Computed values

When CoNaFr2H6 (No. 164) is calculated with r²SCAN, the elastic constant C11 is 27.5 GPa, the elastic constant C12 is 10.5 GPa, the elastic constant C13 is -1.0 GPa, the elastic constant C33 is 48.1 GPa, the elastic constant C44 is 4.1 GPa and the elastic constant C14 is 0.1 GPa.